{"compound": "MgAg2Zn2Ga2", "space_group": "C2/m", "method": "DFT (r2SCAN)", "magnitude of CQ(Ga) [MHz]": 24.5, "highest nuclear quadrupole resonance frequency of gallium [MHz]": 13.0}
{"compound": "ScAgCuAl", "space_group": "No. 216", "method": "DFT (LDA)", "heat of formation [eV/atom]": -0.39}